Computed values

Within r²SCAN, GaN3Zn3 in P63/mmc is found to have a conventional cell volume of 173.0 Å³ and a number of formula units Z of 2.

rock-salt LaTe was studied in r²SCAN, where its conventional cell volume (Z = 4) equals 274.1 Å³.